low quartz (silica) / rSCAN / cell volume V 113.3 Å³ / number of atoms in the cell 9
GaAlN2 in Pmn21 / DFT-LDA / cell volume V 171.0 Å³ / number of formula units Z 4
intermetallic Cu$_{6}$Sn in R$\bar{3}$m / SOGGA / cell volume V (hexagonal axes, 21 atoms) 266.2 Å³
niobium nitride in Pm$\bar{3}$m / r2SCAN+rVV10 / cell volume V 77.62 Å³ / number of formula units Z 3
rubidium silver lanthanum chloride RbAgLaCl$_{5}$ in C2/c / r2SCAN+rVV10 / cell volume V 1021 Å³ / number of formula units Z 4 / volume per atom 31.90 Å³
hafnium zirconium niobium oxide Hf$_{2}$ZrNbO$_{8}$ in C222 / GGA-PBE / cell volume V 337.5 Å³ / number of atoms in the cell 24
cerium nickel boride Ce$_{2}$Ni$_{21}$B$_{6}$ in Fm$\bar{3}$m / r²SCAN / cell volume V (Z = 4) 1190 Å³ / volume per atom 10.26 Å³
bismuth antimonide BiSb$_{6}$ in C2/m / GGA-PBEsol / cell volume V 408.7 Å³ / number of atoms in the cell 14
intermetallic CaCuZnAl in R3m / r²SCAN / cell volume V (hexagonal axes, 12 atoms) 240.6 Å³
cadmium zinc indium oxide CdZnIn$_{4}$O$_{8}$ in R3m / r2SCAN+rVV10 / cell volume V (hexagonal axes) 551.8 Å³ / number of atoms in the cell 42 / volume per atom 13.14 Å³
intermetallic ZrIn$_{2}$ in Cmmm / r²SCAN / cell volume V (12 atoms) 266.3 Å³ / volume per atom 22.19 Å³
SiGe in P63/mmc / GFN1-xTB (tight binding) / cell volume V 74.32 Å³ / number of formula units Z 2